AM05 gives cubic Co2FePb in Fm-3m a density of electronic states g(E) within roughly 0.2 eV on either side of the Fermi level of 1.438 states/eV per atom, an average vF of 1.741 10⁵ m/s, an electron spin polarization in an energy window around EF of -73.78 % and a maximum site-projected spin moment of 2.887 μ_B.

DFT-PBEsol predicts that C15 NbCr2 in Fd-3m (+2.4% strain applied along the [110] axis) has a density of electronic states g(E) within roughly 0.2 eV on either side of the Fermi level of 1.146 states/eV per atom, a ΔE vs. the undeformed cell of 4.550 meV atom⁻¹ and a uniaxial stress (tension positive) of 4.592 GPa.

DFT-PBEsol gives cubic ScIr2Ga in Fm-3m (+2% biaxial (110) strain at constant perpendicular cell length) a density of electronic states g(E) within roughly 0.2 eV on either side of the Fermi level of 0.131 states/eV per atom, a ΔE vs. the undeformed cell of 17.23 meV atom⁻¹ and an avg. in-plane stress (+ = tension) of 8.857 GPa.

DFT (LDA) gives tetragonal CaHgGa6 in P4/mmm (at p = 5 GPa) a density of electronic states g(E) within roughly 0.2 eV on either side of the Fermi level of 0.255 states/eV per atom.